Computed values

Crystal & Space group & System & experiment & Theory & Electronic specific heat coefficient [mJ/(mol K²)] \\
\hline
Cr₂Mn₃Al & P4/mmm & - & - & PBEsol+DMFT & 12.522 \\
Hf₄Co₂Cu & R3̄m & - & - & PBEsol+DMFT & 18.991 \\
FeCo₂Rh & I4̄m2 & - & - & PBEsol+DMFT & 54.64 \\
Zr2Fe3W & R-3m & - & - & PBEsol+DMFT & 51.990 \\
CoIrAl₆ & Cm & - & - & PBEsol+DMFT & 28.864 \\
HfMoS₂Te₂ & P3m1 & - & - & PBEsol+DMFT & 5.088 \\
WV₃S₆Te₂ & P3m1 & - & - & PBEsol+DMFT & 54.01 \\
NiZnAl & Imma & - & - & PBEsol+DMFT & 2.310 \\
rocksalt niobium(III) nitride (NbN) & - & - & NbN (phase not stated): Sommerfeld coefficient 2.6 mJ/(mol K²) (low-temperature specific heat) & PBEsol+DMFT & 2.420 \\
NiCuSn2 & P21/m & - & - & PBEsol+DMFT & 3.912 \\
Sc₄CoAg₃ & P4/mmm & ε = +3.6% along [001], all other strain components zero & - & PBEsol+DMFT & 18.640 \\
Ti₄AlN₂S & P6̄m2 & - & - & PBEsol+DMFT & 13.464 \\